[LDA] Co4MnSc (F-43m, No. 216): magnetic moment = 8.79 μB/formula unit
[r2SCAN+rVV10] OTeZn2 (P1, No. 1): total magnetic moment per formula unit = 0.00 μB
[r2SCAN] HgMn4STe4 (R3m, No. 160) (remark: not the ground state): net magnetic moment per formula unit = 20.0 μB
[r2SCAN] AlAuTi (P63/mmc, No. 194): magnetic moment per formula unit = 0.00 μB